Computed values

CaMgO2 in Pmmn was studied in r2SCAN, where its unit cell volume equals 92.64 Å³ and its number of atoms in the cell equals 8. Within r2SCAN, MgB2O4 in P21, no. 4 is found to have a unit-cell volume (Z = 4) of 223.4 Å³. Within rVV10, wurtzite-stannite Cu2CdSiS4 is found to have a unit cell volume (16 atoms) of 317.4 Å³. Within r²SCAN+rVV10, NHCl in P-1 is found to have a unit cell volume of 196.9 Å³ and a number of atoms in the cell of 12. Within SevenNet-0 (machine-learned potential), Ba2IrO4 in I4/mmm, no. 139 is found to have a conventional cell volume of 223.0 Å³, a number of atoms in the cell of 14 and a volume per atom of 15.93 Å³. Within r2SCAN, Sc4SbTe3 in I4/mmm, no. 139 is found to have a cell volume of 408.5 Å³ and a number of formula units Z of 2. Lu3O3(OH)Se in R-3m was studied in optB86b-vdW, where its volume of the unit cell (hexagonal axes) equals 750.1 Å³ and its number of atoms in the cell equals 54. Cs2AgNbS4 in Fddd, no. 70 was studied in HSE06, where its cell volume V (64 atoms) equals 2168 Å³. Ba6Cu5O15 in R32 was studied in PBEsol, where its cell volume V (hexagonal axes) equals 1092 Å³ and its number of formula units Z equals 3. Within r²SCAN+D4, Sb2S3 in R-3m is found to have a unit cell volume (hexagonal axes, 15 atoms) of 367.7 Å³. Within r2SCAN, cubic spinel Zn2GeO4 is found to have a cell volume V (56 atoms) of 577.9 Å³ and a volume per atom of 10.32 Å³. Within r2SCAN, NiSi in Pmmn, no. 59 is found to have a volume of the unit cell (Z = 2) of 45.26 Å³. Tl2VF6 in Immm, no. 71 was studied in r²SCAN+U, where its unit cell volume equals 310.0 Å³ and its number of formula units Z equals 2. scheelite-type ScVO4 in I41/a was studied in LDA, where its unit cell volume (24 atoms) equals 239.3 Å³. PbCO3 in Pmmn was studied in LDA, where its unit cell volume (10 atoms) equals 115.0 Å³ and its volume per atom equals 11.50 Å³. Zr4CN3 in Cmmm, no. 65 was studied in AM05, where its cell volume (Z = 2) equals 192.2 Å³ and its volume per atom equals 12.01 Å³. Within r2SCAN, Ti4GaC2Se in P-6m2, no. 187 is found to have a unit-cell volume of 108.3 Å³ and a number of atoms in the cell of 8. Within PET-OMat-S (machine-learned potential), ZrGe2 in P6222, no. 180 is found to have a cell volume (Z = 3) of 166.1 Å³. Within r2SCAN, RuNi8 in I4/mmm, no. 139 is found to have a cell volume V (18 atoms) of 197.8 Å³. Within r2SCAN, TbMnCoSi2 in I-4m2 is found to have a volume of the unit cell of 153.5 Å³ and a number of atoms in the cell of 10. Within HSE06, Ir4AlIn2Sn3 in P2/m is found to have a volume of the unit cell (Z = 1) of 185.5 Å³ and a volume per atom of 18.55 Å³. Within PBE, ScGaAlN3 in Cmcm, no. 63 is found to have a unit-cell volume of 241.7 Å³ and a number of atoms in the cell of 24. C2F4 in P21/c, no. 14 was studied in rev-vdW-DF2, where its cell volume (Z = 2) equals 146.9 Å³. Within MACE-MPA-0 (machine-learned potential), Nb2O5 in Pmm2, no. 25 is found to have a volume of the unit cell of 183.9 Å³, a number of formula units Z of 2 and a volume per atom of 13.13 Å³. KAuSe in Pnma, no. 62 was studied in r²SCAN+SOC, where its unit cell volume (12 atoms) equals 391.4 Å³. Within MACE-MPA-0 (machine-learned potential), Ge2SnZrO6 in Fm-3m is found to have a unit cell volume of 550.1 Å³, a number of formula units Z of 4 and a volume per atom of 13.75 Å³. Within HSE06, Pt2CoIn in P4/mmm is found to have a volume of the unit cell (Z = 1) of 62.75 Å³. Within PBEsol, Sc8Te3Se in Amm2, no. 38 is found to have a volume of the unit cell of 507.5 Å³, a number of formula units Z of 2 and a volume per atom of 21.14 Å³. Within HSE06, Y5Ir2O12 in C2/m, no. 12 (remark: doubtful: the cell isn't fully relaxed) is found to have a unit cell volume of 500.0 Å³, a number of atoms in the cell of 38 and a volume per atom of 13.16 Å³. TaRuGe in Pnma, no. 62 was studied in r2SCAN, where its unit cell volume (Z = 4) equals 183.8 Å³. sinoite (Si2ON2) was studied in HSEsol, where its unit cell volume (20 atoms) equals 235.2 Å³. ScAlO3 in R32, no. 155 was studied in PBEsol, where its unit-cell volume (hexagonal axes) equals 301.2 Å³ and its number of atoms in the cell equals 30.